Computed values

KBaAs (space group P63/mmc) by r2SCAN+rVV10 shifted to the HSE06 gap => n(0) 2.74, electronic dielectric constant 7.52, real part of the complex refractive index at 589 nm 3.32, long-wavelength birefringence 0.040, birefringence at 589 nm 0.428, photon energy at which the direct absorption coefficient reaches 1 μm⁻¹ 1.41 eV
Cs2Sc2Sb2O7 (space group P-3m1) by r2SCAN shifted to the HSE06 gap => n(0) 1.77, electronic dielectric constant 3.14, real part of the complex refractive index at 589 nm 1.81, long-wavelength birefringence 0.032, birefringence at 589 nm 0.039, Abbe's number 28
Rb₂La₂USe₆ (space group C2/m, no. 12) by r2SCAN+rVV10 shifted to the HSE06 gap => n(0) 2.10, electronic dielectric constant 4.42, real part of the complex refractive index at 589 nm 2.19, long-wavelength birefringence 0.159, birefringence at 589 nm 0.195, photon energy at which the direct absorption coefficient reaches 1 μm⁻¹ 3.52 eV
Na2CuInF8 (space group P-1) by r2SCAN shifted to the HSE06 gap => n(0) 1.58, electronic dielectric constant 2.48, real part of the complex refractive index at 589 nm 1.63, long-wavelength birefringence 0.273, birefringence at 589 nm 0.351, Abbe's number 12
CdMnBr4 (space group P2/m) by r2SCAN+U+rVV10 shifted to the HSE06 gap => n(0) 1.97, electronic dielectric constant 3.89, real part of the complex refractive index at 589 nm 2.02, long-wavelength birefringence 0.043, birefringence at 589 nm 0.048, Abbe's number 27
Ra₂ReF₈ (space group C2/m, no. 12) by r2SCAN shifted to the HSE06 gap => n(0) 1.52, electronic dielectric constant 2.31, real part of the complex refractive index at 589 nm 1.53, long-wavelength birefringence 0.028, birefringence at 589 nm 0.029, Abbe's number 75
Li₂TlCeBr₆ (space group R3, no. 146) by r2SCAN+U shifted to the HSE06 gap => n(0) 1.79, electronic dielectric constant 3.22, real part of the complex refractive index at 589 nm 1.82, long-wavelength birefringence 0.022, birefringence at 589 nm 0.023, Abbe's number 39
Tl2PdBr2Cl2 (space group Cmmm) by r2SCAN+rVV10 shifted to the HSE06 gap => n(0) 2.09, electronic dielectric constant 4.37, real part of the complex refractive index at 589 nm 2.19, long-wavelength birefringence 0.179, birefringence at 589 nm 0.229, photon energy at which the direct absorption coefficient reaches 1 μm⁻¹ 3.25 eV